| Compound | Space group | Functional | Remark | Lowest plasmon energy ħω_p (highest-conductivity or averaged polarization) [eV] |
|---|---|---|---|---|
| GaGePt4Sc2 | Amm2 | r2SCAN, for the best-conducting or the mean polarisation | above a zero of ε1 at 1.15 eV that is too damped to count | 13.79 |
| B2Fe6Si | Immm | r2SCAN, for the best-conducting or the mean polarisation | above a zero of ε1 at 2.45 eV that is too damped to count | 23.94 |
| LaCoGe3 | I4mm | r2SCAN+rVV10, for the best-conducting or the mean polarisation | above a zero of ε1 at 0.81 eV that is too damped to count | 15.76 |
| In8Mg3Pt4 | Pm-3m | r2SCAN+rVV10, for the best-conducting or the mean polarisation | - | 12.27 |